Computed values

When InAl2N3 (P3m1) (biaxially strained by -3% in the (0001) plane) is calculated with GGA-PBEsol, the K_0 is 206 GPa.

We ran HSE06@PBE on Zn2HgSSe2 (I-4m2) and found that its computed bandgap energy is 1.4 eV.

When SrZnAl2Si (I4mm) is calculated with r²SCAN, the E_form is -0.3 eV atom⁻¹.

When Cs2AgRhCl6 (Fm-3m) is calculated with r2SCAN+rVV10, the E_form is -1.5 eV atom⁻¹.

When CaPdCd (Pnma) is calculated with r²SCAN, the computed bandgap energy is 0.0 eV.

We ran LDA (VWN) on rock salt SrTe (Fm-3m) ((001) biaxial strain, ε_∥ = +1.6%, ε_⊥ = 0) (remark: doubtful) and found that its average electron effective mass is 0.35 mₑ.

When LaNiP (P6_3/mmc) is calculated with r²SCAN, the cell volume per atom is 19 Å³/atom.

When GeNBr (Pca2_1) is calculated with r2SCAN+D4, the theoretical density is 4.35 g/cm3 and the energy above the convex hull of competing phases is 4 meV atom⁻¹.

When anti-Th3P4-type Gd4Bi3 is calculated with r2SCAN+rVV10, the theoretical density is 9.99 g/cm3 and the cohesive energy (E_coh) is 4.51 eV atom⁻¹.

When YCBr (C2/m) is calculated with r²SCAN, the theoretical density is 4.48 g/cm3, the energy above the convex hull of competing phases is -8 meV atom⁻¹, the cohesive energy (E_coh) is 5.65 eV atom⁻¹ and the density of states at the Fermi level is 0.25 per eV per atom.

When Li2SnGeS4 (Cm) is calculated with GGA-PBEsol, the theoretical density is 3.39 g/cm3.

We ran GGA-PBE on Ba2Ce4Rh11 (R-3m) (no spin) and found that its cell volume per atom is 21 Å³/atom.